## Zr6Sn2O [No. 128]
DFT-r2SCAN results
remark: metallic, and in good metals electrons carry most of the heat
bulk-to-shear modulus ratio: 4.84
compressional wave velocity: 4.63 km/s
v_t: 1.86 km/s
mean sound velocity v_m: 2.11 km/s
T_D: 231 K
κ_min: 0.63 W m⁻¹ K⁻¹

## Fe15O16 [No. 1]
r²SCAN+U results
45 component of the elastic stiffness tensor in Voigt notation: 3.7 GPa
46 component of the elastic stiffness tensor in Voigt notation: 4.8 GPa
56 component of the elastic stiffness tensor in Voigt notation: 6.3 GPa

## USb [No. 166]
r²SCAN+rVV10 results
plasma energy: 2.21 eV
√⟨v_F²⟩: 4.52 ×10⁵ m/s
ρ_0 × λ: 48.5 ×10⁻¹⁶ Ω m²
ħω_p,min: 1.97 eV
largest intraband plasma frequency: 2.32 eV
resistivity–mean free path product along the best axis: 44.3 ×10⁻¹⁶ Ω m²

## NiAlBO4 [No. 62]
r²SCAN+U results
density: 4.43 g cm⁻³
energy relative to competing phases: -3 meV/atom

## Cs3NaPt2(CN)8·3H2O [No. 15], (11-1) slab, terminated by N over C, NH, Cs (out of CsC), C, H, Pt (out of PtN), half a plane of C2O2, N (out of PtN), C (out of CsC), Cs, N and H
r²SCAN+rVV10 results
direction-averaged surface stress (tensile positive): 0.2 N/m

## TaTe4(100)/TaSi2(10-10) junction
r²SCAN+rVV10 results
work of separation: 1.44 J/m²
shortest nearest-neighbor distance across the interface: 2.53 Å
work function difference (film minus the substrate): 1.03 eV

## CaTeF6 [No. 12]
PBEsol+D3(BJ) results
theoretical E_g: 4.48 eV

## CaRhCoP2 [No. 119]
DFT (LDA) results
volume per atom: 14.1 Å³ per atom